At the DFT-r2SCAN level, Al2Zr2Y (P4/mbm) shows a volume of the conventional unit cell of 219.9 Å³, a number of formula units Z of 2 and a volume per atom of 21.99 Å³. At the DFT-r2SCAN level, AlCuNd2O6 (P2_1/c) shows a volume of the conventional unit cell (20 atoms) of 221.6 Å³ and a volume per atom of 11.08 Å³. According to SevenNet-0 (machine-learned potential), Sn3CdTeSSe2 (Amm2) has a volume of the conventional unit cell (Z = 2) of 454.0 Å³. At the DFT-r2SCAN level, In2GaAlN4 (C2) shows a volume of the conventional unit cell (16 atoms) of 208.6 Å³ and a volume per atom of 13.04 Å³. According to DFT-r2SCAN, Ru3NbTa2 (Pmma) has a volume of the conventional unit cell (Z = 2) of 188.9 Å³. According to SevenNet-l3i5 (machine-learned potential), InAgK2Br6 (Fm-3m) has a volume of the conventional unit cell of 1364 Å³, a number of atoms in the cell of 40 and a volume per atom of 34.10 Å³. At the DFT-r2SCAN level, HfCu4Zn (F-43m) shows a volume of the conventional unit cell of 320.7 Å³, a number of formula units Z of 4 and a volume per atom of 13.36 Å³. At the DFT-PBEsol level, Ni2Fe3 (Fmmm) shows a volume of the conventional unit cell of 216.3 Å³ and a number of atoms in the cell of 20. According to DFT-PBEsol, Y7In2Se3 (C2/m) has a volume of the conventional unit cell of 628.0 Å³ and a number of atoms in the cell of 24. According to PET-OMAD-S (machine-learned potential), AlGa2As3 (I-4m2) has a volume of the conventional unit cell of 273.6 Å³ and a number of atoms in the cell of 12. According to DFT-HSE06, Sn4InCo2Au (P-3m1) has a volume of the conventional unit cell of 161.0 Å³ and a number of formula units Z of 1. According to DFT-r2SCAN, Ir2LaO6 (P-31m) has a volume of the conventional unit cell of 122.7 Å³ and a number of atoms in the cell of 9. At the DFT (LDA) level, SnO (Pca2_1) shows a volume of the conventional unit cell (Z = 4) of 139.4 Å³. At the TPSS level, Al3PtLa (I4mm) shows a volume of the conventional unit cell of 202.9 Å³ and a number of formula units Z of 2. According to DFT-PBEsol, Sc3Ga2B4Al3N12 (P3) has a volume of the conventional unit cell of 234.0 Å³, a number of formula units Z of 1 and a volume per atom of 9.751 Å³. According to DFT-PBE, Au2K3 (Pnma) has a volume of the conventional unit cell of 793.4 Å³ and a number of formula units Z of 4. According to DFT-r2SCAN, GaPd6Ge (P4/mmm) has a volume of the conventional unit cell of 117.8 Å³ and a number of formula units Z of 1. At the DFT-PBEsol level, Ge3CSi12 (Pm) shows a volume of the conventional unit cell of 305.4 Å³ and a number of atoms in the cell of 16. At the r2SCAN+D3(BJ)-ATM level, IrSr2 (C2/m) shows a volume of the conventional unit cell (Z = 4) of 372.4 Å³ and a volume per atom of 31.04 Å³. According to r2SCAN+rVV10, InAu6 (P4/mmm) has a volume of the conventional unit cell (7 atoms) of 133.1 Å³. According to r2SCAN+D3(BJ), VSnPtSe6 (Cm) has a volume of the conventional unit cell of 404.0 Å³, a number of atoms in the cell of 18 and a volume per atom of 22.44 Å³. At the DFT-r2SCAN level, CrPdGeO6 (P4_2nm) shows a volume of the conventional unit cell (Z = 2) of 175.9 Å³. According to DFT-PBEsol, Y2RuZn2 (I4/mmm) has a volume of the conventional unit cell of 194.4 Å³ and a number of formula units Z of 2. At the r2SCAN+rVV10 level, Sn4PdAs2 (C2/m) shows a volume of the conventional unit cell of 352.1 Å³ and a number of atoms in the cell of 14.